Compound & Space group & Theory & Result \\
\hline
ZrNb2Ti3Ge2Si & Amm2 & r2SCAN & unit cell volume (Z = 2) 301.6 Å³; volume per atom 16.75 Å³ \\
DyZnAsO & P63mc & HSE06 & volume of the conventional unit cell (Z = 2) 141.7 Å³; volume per atom 17.71 Å³ \\